First-principles data

Task: estimate the r2SCAN+rVV10 result for trigonal KNaRhCl$_{6}$ (space group P312, #149).
Answer: average volume per atom 27.3 A^3/atom

Q: What does r2SCAN give for Sr3Pd2 (space group P4/mbm)?
A: The electric field gradient (EFG) V$_{zz}$ at palladium nuclei is -7.19 ×10²¹ V/m², the electric field gradient asymmetry η at the palladium nucleus is 0.44, the Pd quadrupolar coupling constant C$_{Q}$ (absolute value) is 115 MHz and the highest Pd NQR frequency is 33.2 MHz.

Q: What does HSE06 give for monoclinic Sr$_{3}$Pd$_{2}$O$_{6}$ (space group C2/c, #15)?
A: The computed bandgap energy is 3.20 eV.

Q: What does r2SCAN+DMFT at 600 K with a fixed double counting give for TbTa4Fe10Al5 (space group I4/mmm) (double counting: fixed, bands: r2scan, kelvin: 600)?
A: The sensitivity of the electrical resistivity to a factor-of-ten decrease in the assumed scattering rate is 68 %.